Q: What does r2SCAN+D3(BJ) give for orthorhombic CuGeO3 (-1% (001) biaxial strain) (remark: not the ground state)?
A: The longest center-to-vertex distance in the Cu coordination polyhedron is 1.927 Å and the out-of-plane strain ε_⊥ for the (001) orientation is 1.014 %.